Simulation summary

Calculations on Dy2Cu(SO4)2(TeO3)2 (P-1) with r²SCAN+U yield a total magnetic moment without the 4f contribution of 0.00 μB per formula unit. With r2SCAN, we obtain for ErFe2Ge2 (I4/mmm, #139) a total magnetic moment without the 4f contribution of 5.27 μB per formula unit, a magnetization μ₀M without 4f moments of 0.75 T and a degree of spin polarisation at the Fermi energy in per cent (4f moments omitted) of -3.